First-principles data

* cubic RhAsSe in P2_13, cubic, at a pressure of 10 GPa: DFT-r2SCAN lowest ω_opt(Γ) (< 0 if imaginary) 134.3 cm^-1, mean high-frequency relative permittivity 17.64, long-wavelength refractive index n∞ averaged over polarisation directions 4.200, refractive index difference ne − no 0.000
* chalcopyrite CuAlTe2, Ni_Cu: the study of a defect (r²SCAN+rVV10, against HSE06's band edges) formation energy of the defect with the Fermi level at mid-gap, under growth conditions that favour it 0.76 eV
* tetragonal In5Ge3 in P-4m2, tetragonal: DFT-PBEsol magnetic moment per atom 0.00 Bohr magnetons per atom
* triclinic C16H16N4O3 in P-1, triclinic: r²SCAN+rVV10 electron occupation of the 2p subshell per nitrogen atom 3.2, nitrogen 2p band centre (filled states only, valence band top at zero) -4.27 eV